First-principles data

According to r2SCAN+U, BaFe(PO4)2 (space group C2/m) has a modulus of rigidity (G) of 36 GPa and a Young's modulus of 89 GPa.